Computed values

When orthorhombic TiWP$_2$ (Imm2) is calculated with r2SCAN, the mean interband ε2 from 800 to 2500 nm is 27.

We ran r2SCAN on rhombohedral IrPt$_2$Cu (R-3m) and found that its mean interband ε2 from 800 to 2500 nm is 85.

We ran r2SCAN on Sr3IrIn3Ge2 (P-62m) and found that its mean interband ε2 from 800 to 2500 nm is 19.

When BaAuAl (P4/nmm) is calculated with r2SCAN, the mean interband ε2 from 800 to 2500 nm is 22.

We ran r2SCAN on orthorhombic ScZr$_2$Cu$_4$Si$_4$ (Immm) and found that its mean interband ε2 from 800 to 2500 nm is 23.

When Ni2GeSi (Pmn21) is calculated with r2SCAN, the mean interband ε2 from 800 to 2500 nm is 17.

When rhombohedral CaCu$_4$As$_2$ (R-3m) is calculated with r2SCAN, the mean interband ε2 from 800 to 2500 nm is 5.8.

When orthorhombic PdAsS (Pca2$_1$) is calculated with r2SCAN, the mean interband ε2 from 800 to 2500 nm is 20.

When hexagonal Sc$_2$Ni$_{12}$P$_7$ (P-6) is calculated with r2SCAN, the mean interband ε2 from 800 to 2500 nm is 40.

When orthorhombic Ta$_4$Rh$_5$Ga (Pmmm) is calculated with r2SCAN, the mean interband ε2 from 800 to 2500 nm is 36.

We ran r2SCAN on tetragonal BaRuIrSi$_2$ (I-4m2) and found that its mean interband ε2 from 800 to 2500 nm is 12.

We ran r2SCAN on tetragonal LaNiAgSn$_2$ (P4/nmm) and found that its mean interband ε2 from 800 to 2500 nm is 24.